Simulation summary

According to r2SCAN with spin-orbit coupling, MgCd₃Se₄ (space group P4̄3m) has an inversion energy by r2SCAN (negative if inverted) of 1.43 eV.

According to r2SCAN with spin-orbit coupling, rocksalt SnS (space group Fm3̄m) has an inversion energy by r2SCAN (negative if inverted) of -0.64 eV.

According to r2SCAN with spin-orbit coupling, HgPbP₂ (space group I4̄2d) has an inversion energy by r2SCAN (negative if inverted) of -1.11 eV.